Simulation summary

PdIn₂Te₃ in P3̄m1, trigonal / r²SCAN with the coupling to phonons / Sommerfeld coefficient γ in r2SCAN 13.90 mJ/(mol K²)
YPd₂In in Fm3̄m, cubic / r²SCAN with the coupling to phonons / Sommerfeld coefficient γ in r2SCAN 7.29 mJ/(mol K²)